First-principles data

Formula	Symmetry	Case	Functional	Remark	Result
SrP₃	C2/m, no. 12	-	DFT (r2SCAN)	-	G 25.6 GPa; Young's modulus (Y) 65.8 GPa; ν 0.29; volumetric mass density 3.36 g/cc; bulk modulus 49.6 GPa; universal elastic anisotropy index 3.7
Mg2Ge3O8	C2/m	Al on Ge's site, site 2a at 0 0 0	r2SCAN with HSE06 band edges	further charges may be stable	unpaired-spin count for q = 0 1; unpaired-spin count for q = -1 0.00
amorphous Ta0.9La0.1O2.4 on 4H-SiC	-	-	r2SCAN with hybrid band edges	a learned potential made the glass	valence-band edge of 4H-SiC above that of Ta₀.₉La₀.₁O₂.₄ 2.03 eV
Ti₂AsTe₂	R3̄m, no. 166	-	Eliashberg theory (on r2SCAN's linear response, with PBEsol's spin-orbit correction)	-	Sommerfeld constant from r2SCAN with any spin-orbit coupling correction included 6.82 mJ/(mol K²); anisotropic Eliashberg Tc (r2SCAN, with any spin-orbit correction) 0.0 K; λ 0.323; r2SCAN superconducting transition temperature from isotropic Eliashberg theory including any spin-orbit correction 0.0 K; λ × mean-squared phonon energy from r2SCAN (SOC correction included, if any) 154 meV²; ω_log 18.5 meV
Ta₂MoAlN₂	P4/nmm, no. 129	neutral Vac_{Ta} (site 1 of 2), supercell size: 48 atoms	MS1	-	density of states N(E) averaged over approximately EF ± 0.4 eV 0.310 states/eV per atom
Sc2TeSe2	Immm	-	AMSET without the carriers' screening of phonons (r2SCAN's bands fitted to HSE06's, with spin-orbit coupling)	-	μh (AMSET, 600 K) 55 cm²/(V s); p-type PF_max (AMSET, 600 K) 7.0 μW/(cm K²); S (AMSET, p = 10¹⁹ cm⁻³, T = 600 K) 233 μV/K; peak p-type ZT at 600 K with an assumed lattice thermal conductivity 0.25; hole drift mobility along the second-best axis at T = 600 K from AMSET 40 cm²/(V s); polar optical phonon scattering rate of holes in the pure crystal at 600 K 103.2 per ps
InAl₄N₂Sb₃	R3m, no. 160	-	hybrid DFT (HSE06)	-	calculated band gap 0.0 eV
Ba₃YPtRuO₉	C2/m, no. 12	-	r2SCAN and HSE06	-	optical dielectric constant 4.82; phonon contribution to the static permittivity 16.9; refractive index (RI) 2.19; birefringence magnitude 0.220; reflectivity below the band gap 0.140; electronic part of the polarisability (αel) 29.7 Å³ per formula unit
Y₂IrSi₂	P4/mbm, no. 127	-	DFT (r2SCAN)	-	⟨ε2^inter⟩ (800–2500 nm) 18
La₈SiSe₄S₃	R3̄m, no. 166	-	r2SCAN+rVV10	-	elastic modulus c11 127 GPa; elastic modulus c12 40.3 GPa; elastic modulus c13 59.3 GPa; elastic modulus c33 110 GPa; elastic modulus c44 62.2 GPa; elastic modulus c14 -26.7 GPa
amorphous Si50La25Zr25 oxide	-	-	r2SCAN+rVV10	a learned potential made the glass	ε∞ 3.29; static dielectric constant κ 12.8
YSc₂Rh₄Al	P4/mmm, no. 123	spin-orbit: if heavy	r2SCAN with the coupling to phonons	-	Sommerfeld constant from r2SCAN with any spin-orbit coupling correction included 6.09 mJ/(mol K²)
RhPd2Cu9	P4/mmm	-	DFT (r2SCAN)	-	L* 82; redness (a*) 1; CIELAB yellow-blue coordinate b* 4; chroma (C*ab) 4
La₂Ag₃Zn₄In	P4̄m2, no. 115	-	DFT (r2SCAN)	-	mean Bader basin volume V_Bader of La 24.0 Å^3; mean Bader basin volume V_Bader of Ag 23.5 Å^3; mean Bader basin volume V_Bader of Zn 18.0 Å^3; mean Bader basin volume V_Bader of In 23.9 Å^3
NiPu₂HfS₅	Cmc2₁, no. 36	-	DFT (r2SCAN)	-	Ni-projected spin moment magnitude from a calculation with spin-orbit coupling 0.28 Bohr magnetons; Pu-projected spin moment magnitude from a calculation with spin-orbit coupling 4.59 Bohr magnetons; net spin moment μS from a spin-orbit calculation 9.69 μB per formula unit
ordered Cd₀.₅Mg₀.₅Se₀.₇₅Te₀.₂₅	P3m1, no. 156	-	PBE0	-	calculated band gap 2.0 eV